- La2Sc2Si2N in I4/mmm: PBEsol unit cell volume (14 atoms) 296.1 Å³, volume per atom 21.15 Å³
- Ti4Mo in I4/m: EAM (force field) unit cell volume (10 atoms) 172.4 Å³
- tetragonal NiPtMnFe3 in P4mm: PET-OMat-S (machine-learned potential) unit cell volume 70.78 Å³, number of formula units Z 1
- V3Re4Al in I4/mmm: r2SCAN unit cell volume (Z = 2) 221.6 Å³, volume per atom 13.85 Å³
- triclinic InCr2Nb3 in P-1: r2SCAN unit cell volume (Z = 12) 1226 Å³
- Ta4MoC4 in I4/m: PET-MAD-S 1.6 (machine-learned potential) unit cell volume (18 atoms) 213.5 Å³, volume per atom 11.86 Å³
- cubic Ag2ScMg in Fm-3m: r²SCAN-L unit cell volume (Z = 4) 304.2 Å³
- tetragonal CuNa2CsS2 in P4mm: PET-MAD-S 1.6+D3(BJ) (machine-learned potential) unit cell volume (Z = 1) 164.1 Å³
- orthorhombic HfGeTi2S8 in Pmm2: r²SCAN+rVV10 unit cell volume (Z = 1) 255.8 Å³
- HfPb2Si3N8 in Pm: PBE unit cell volume (Z = 1) 193.7 Å³
- HfTa3Se3O5 in Pmm2: MACE-MPA-0 (machine-learned potential) unit cell volume 193.7 Å³, number of atoms in the cell 12, volume per atom 16.14 Å³
- monoclinic Al2Ag2Te3S in C2: HSE06+D3 unit cell volume (16 atoms) 428.0 Å³
- NaCl-type protactinium carbide: r2SCAN unit cell volume (Z = 4) 131.7 Å³
- HfSiO4 in F-43m: SCAN+rVV10 unit cell volume (24 atoms) 541.6 Å³
- B6P in R-3m: r²SCAN+rVV10 unit cell volume (hexagonal axes, Z = 6) 365.0 Å³, volume per atom 8.690 Å³
- trigonal GeSi7O16 in P3_121: r2SCAN unit cell volume (72 atoms) 915.8 Å³